Within a photovoltaic cell's simulation (drift-diffusion, with HSE06's gap and AMSET on r2SCAN's bands), Cd3In4Se9 in C2 (light: sun, lifetime: 1, gap: HSE06, bands: semilocal) is found to have a cell efficiency in sunlight of 18.3 %, an open-circuit voltage in sunlight of 0.92 V, a short-circuit current per watt in sunlight of 251 mA/W and a fill factor in sunlight of 79 %.